DFT results

compound & space group & functional & remark & result \\
\hline
CoAl$_2$ & I4/mmm, no. 139 & PET-OMAD-S (machine-learned potential) & - & c$_{11}$ 150.6 GPa; c$_{12}$ 169.9 GPa; c$_{13}$ 117.7 GPa; c$_{33}$ 213.1 GPa; c$_{44}$ 132.7 GPa \\
Ni$_7$CoIn$_4$ & P$\bar{6}$m2, no. 187 & MACE-MPA-0 (machine-learned potential) & - & c$_{11}$ 172.9 GPa; c$_{12}$ 187.3 GPa; c$_{13}$ 51.76 GPa; c$_{33}$ 272.5 GPa; c$_{44}$ 15.01 GPa \\
Ge3Sn & Fm-3m & SevenNet-l3i5 (machine-learned potential) & doubtful: the cell is unstable against strain in DFT & c$_{11}$ 54.97 GPa; c$_{12}$ 62.65 GPa; c$_{44}$ -47.51 GPa \\
LuAu2In2 & I4/mmm & PET-OMat-S (machine-learned potential) & doubtful: the cell is unstable against strain in DFT & c$_{11}$ 85.42 GPa; c$_{12}$ 99.13 GPa; c$_{13}$ 61.42 GPa; c$_{33}$ 151.8 GPa; c$_{44}$ 4.68 GPa \\